DFT results

Compound; Space group; Case; Functional; δ(Gd) relative to the SmPd₃ source [mm/s]; Gd quadrupole coupling constant [mm/s]; Principal EFG component Vzz at the Gd site [×10²¹ V/m²]; (Vxx − Vyy)/Vzz at the Gd site
GdPdSn; Pnma; 155Gd Mössbauer spectroscopy; DFT (r2SCAN); 0.48; 0.97; 2.21; 0.82